Simulation summary

## AgAl2Ca8 (Immm, orthorhombic)
DFT (r2SCAN) results
V/N: 31.8 A^3/atom